Computed values

1. tetragonal CuLa₂Rh₃Si₄ (P4̄m2): r2SCAN field gradient Vzz (La) 6.71 ×10²¹ V/m², field gradient's asymmetry (La) 0.44, quadrupole coupling size (La) 33.4 MHz, highest NQR line (La) 7.02 MHz, field gradient Vzz (Cu) 1.84 ×10²¹ V/m², field gradient's asymmetry (Cu) 0.00
2. monoclinic AuK₂OTl (P2₁/m): r2SCAN+rVV10 field gradient Vzz (Tl) -58.0 ×10²¹ V/m², field gradient's asymmetry (Tl) 0.15, field gradient Vzz (O) 5.01 ×10²¹ V/m², field gradient's asymmetry (O) 0.10, quadrupole coupling size (O) 3.10 MHz, highest NQR line (O) 0.929 MHz
3. LaY5Te6 (C2/m): r2SCAN+rVV10 field gradient Vzz (La) -1.24 ×10²¹ V/m², field gradient's asymmetry (La) 0.12, quadrupole coupling size (La) 6.19 MHz, highest NQR line (La) 1.32 MHz
4. rhombohedral TaV₂W₂ (R3̄m): r2SCAN field gradient Vzz (Ta) 3.24 ×10²¹ V/m², field gradient's asymmetry (Ta) 0.00, quadrupole coupling size (Ta) 248 MHz, highest NQR line (Ta) 53.2 MHz, field gradient Vzz (V) 0.41 ×10²¹ V/m², field gradient's asymmetry (V) 0.00
5. trigonal Ba₃BiFe₂O₈ (P3̄m1): r2SCAN+U field gradient Vzz (Bi) -2.22 ×10²¹ V/m², field gradient's asymmetry (Bi) 0.00, quadrupole coupling size (Bi) 22.6 MHz, highest NQR line (Bi) 3.77 MHz, field gradient Vzz (Fe) -9.26 ×10²¹ V/m², field gradient's asymmetry (Fe) 0.00
6. orthorhombic AsSeZr (Immm): r2SCAN field gradient Vzz (Zr) -3.13 ×10²¹ V/m², field gradient's asymmetry (Zr) 0.46, quadrupole coupling size (Zr) 13.3 MHz, highest NQR line (Zr) 3.84 MHz, field gradient Vzz (As) 21.1 ×10²¹ V/m², field gradient's asymmetry (As) 0.38
7. trigonal Cs₂Ge₃In₆Te₁₄ (P3̄m1): r2SCAN+rVV10 field gradient Vzz (Cs) 2.21 ×10²¹ V/m², field gradient's asymmetry (Cs) 0.00, quadrupole coupling size (Cs) 0.183 MHz, highest NQR line (Cs) 0.039 MHz, field gradient Vzz (In) 4.31 ×10²¹ V/m², field gradient's asymmetry (In) 0.01
8. RuIr2Cu (P4/mmm): r2SCAN field gradient Vzz (Ru) -2.90 ×10²¹ V/m², field gradient's asymmetry (Ru) 0.00, quadrupole coupling size (Ru) 32.3 MHz, highest NQR line (Ru) 9.68 MHz, field gradient Vzz (Cu) 0.81 ×10²¹ V/m², field gradient's asymmetry (Cu) 0.00
9. tetragonal NbPd₄Ti₅ (P4/mmm): r2SCAN field gradient Vzz (Nb) 7.92 ×10²¹ V/m², field gradient's asymmetry (Nb) 0.00, quadrupole coupling size (Nb) 61.3 MHz, highest NQR line (Nb) 10.2 MHz
10. cubic Al₅S₈Zn (F4̄3m): r2SCAN field gradient Vzz (Zn) 0.00 ×10²¹ V/m²
11. FeRh3Ir12 (P4/mmm): r2SCAN field gradient Vzz (Fe) 0.57 ×10²¹ V/m², field gradient's asymmetry (Fe) 0.47
12. hexagonal CaPd₃Zn₂ (P6/mmm): r2SCAN field gradient Vzz (Ca) 0.79 ×10²¹ V/m², field gradient's asymmetry (Ca) 0.00, quadrupole coupling size (Ca) 0.780 MHz, highest NQR line (Ca) 0.167 MHz, field gradient Vzz (Pd) -11.2 ×10²¹ V/m², field gradient's asymmetry (Pd) 0.39